Computed values

1. ordered In₀.₅Al₀.₅N in I-42d, Al_In defect, in equilibrium with the phases into which the crystal would decompose: r2SCAN with HSE06 band edges formation energy in the +2 charge state with the Fermi level at the valence band maximum 1.08 eV, formation energy in the 0 charge state with the Fermi level at the valence band maximum 0.35 eV